DFT results

- orthorhombic Ca₂CoCuN₂ [Pmmm]: DFT (PBEsol) magnetic moment per formula unit 0.00 μB
- FeV2Se4 [I41md]: r²SCAN+rVV10 magnetic moment 0.00 μB per formula unit
- rhombohedral LiSmS₂ [R3̄m]: PBEsol+U (remark: other calculations of this phase find no net moment) total spin moment per formula unit 5.02 μB
- tetragonal thallium fluoride [I4₁/amd]: rev-vdW-DF2 magnetic moment per formula unit 0.00 μB
- Zr2HgPbN [P-3m1]: r2SCAN meta-GGA net moment 0.00 μB/formula unit
- orthorhombic EuCdGeSe₄ [Ama2]: BEEF-vdW (remark: in its own antiferromagnetic order) total magnetic moment 0.00 μB/formula unit
- trigonal K₃H(BH₄)₂ [P3̄m1]: r²SCAN+rVV10 net magnetic moment per f.u. 0.00 Bohr magnetons
- trigonal Cs₂AuMnCl₆ [P3̄m1]: r2SCAN meta-GGA (remark: another spin order may be lower) net moment 4.01 μB/formula unit